DFT results

Crystal & Symmetry & Case & lab value & Method & Calculated E$_{g}$ [eV] \\
\hline
In$_{2}$GaNpCl$_{6}$ & R3, No. 146 & - & - & HSE06 hybrid DFT & 3.19 \\
Y$_{6}$CoS$_{5}$ & C2/m, No. 12 & - & - & HSE06 hybrid DFT & 0.00 \\
Bi$_{2}$SnMg & #122 & - & - & HSE06 hybrid DFT & 0.00 \\
BaCa$_{11}$(O$_{2}$)$_{6}$F$_{12}$ & P1, No. 1 & - & - & HSE06 hybrid DFT & 5.65 \\
BaAgSn & P4/nmm, No. 129 & (100) surface plane, 12.2 Å thick layer & - & r2SCAN+SOC & 0.00 \\
Tl$_{3}$SbF$_{6}$ & R3, No. 146 & - & - & r2SCAN+rVV10 & 3.36 \\
C14H11N3O5 & P-1 & - & - & HSE06 hybrid DFT & 2.85 \\
cubic Laves phase ScAl$_{2}$ & - & - & band gap 0 eV (C15 (Cu2Mg type), a metal, no gap) & r2SCAN meta-GGA & 0.00 \\
Sc5Sn3Se & P63/mcm & - & - & r2SCAN meta-GGA & 0.00 \\
Y$_{2}$NiPt$_{3}$Ga$_{4}$ & P$\bar{4}$m2, No. 115 & - & - & r2SCAN meta-GGA & 0.00 \\
Ir & - & (111) biaxial strain, ε = +1.6% & unstrained Ir (fcc, Fm-3m): band gap 0 eV (a metal, no gap) & optB86b-vdW & 0.00 \\
BaSr2Y6O12 & P-6 & - & - & r2SCAN meta-GGA & 3.47 \\
CsHgPd$_{2}$F$_{8}$ & P$\bar{1}$, No. 2 & - & - & r2SCAN meta-GGA & 0.31 \\
Ba$_{2}$Zn$_{7}$Al & P$\bar{4}$m2, No. 115 & - & - & DFT-LDA & 0.00 \\
WTe$_{2}$ & R3m, No. 160 & - & WTe2 (1T', 6-layer polytype): band gap 0.06 eV (quantum spin Hall monolayer on bilayer graphene/6H-SiC, ARPES) & mBEEF & 1.07 \\
huntite CaMg$_{3}$(CO$_{3}$)$_{4}$ & - & - & - & HSE06 hybrid DFT & 7.03 \\
Y$_{2}$ScInN$_{4}$ & Cmmm, No. 65 & at 7.5 gigapascals & - & DFT-LDA & 0.73 \\
RhGe$_{2}$ & Fm$\bar{3}$m, No. 225 & - & - & WC & 0.00 \\
Y2NiAuGa4 & Amm2 & - & - & r2SCAN meta-GGA & 0.00 \\
ZrRh$_{3}$ & Pm$\bar{3}$m, No. 221 & with the lattice vectors of TiRh$_{3}$ & - & HSE06 hybrid DFT & 0.00 \\
K$_{2}$CrPu$_{3}$O$_{12}$ & Cm, No. 8 & - & - & r2SCAN+U & 0.99 \\
GdSnO & P4/nmm & - & - & HSE06 hybrid DFT & 0.00 \\
ZnGaPO & Pca2$_{1}$, No. 29 & - & - & r2SCAN+rVV10 & 1.44 \\
MgMnVS$_{4}$ & Imm2, No. 44 & - & - & HSE06 hybrid DFT & 0.00 \\
GdIn$_{16}$CrAs$_{6}$Se$_{36}$ & P1, No. 1 & - & - & r2SCAN+rVV10 & 1.08 \\
CrFeGe2 & P21 & - & - & HSE06 hybrid DFT & 0.00 \\
YFe$_{3}$Si$_{2}$ & P6/mmm, No. 191 & - & - & r2SCAN meta-GGA & 0.00 \\
Mg2Y6Ga3Si & I4mm & -1.6% biaxial strain in the (001) plane & - & HISS & 0.00 \\
Pb$_{2}$Ga$_{2}$S$_{5}$ & Pbca, No. 61 & - & - & HSE06 hybrid DFT & 2.54 \\
Al$_{2}$Se$_{3}$ & P2$_{1}$/c, No. 14 & - & Al2Se3 (defect wurtzite, P63mc): band gap 3.1 eV (300 K) & HSE06 hybrid DFT & 3.47 \\
Cu$_{3}$Ga$_{3}$Te$_{4}$Se$_{2}$ & C2, No. 5 & - & - & HSE06 hybrid DFT & 1.31 \\
cobaltomenite (CoSeO3·2H2O) & - & - & - & HSE06 hybrid DFT & 4.82 \\